At the PBE level, ZnMg<sub>2</sub> (I4/mmm, #139) shows a cell volume V of 118.1 Å³, a number of formula units Z of 2 and a volume per atom of 19.69 Å³.

At the PBEsol level, Mn<sub>5</sub>Au<sub>6</sub> (Immm, #71) (remark: not the ground state) shows a unit cell volume (Z = 2) of 358.4 Å³.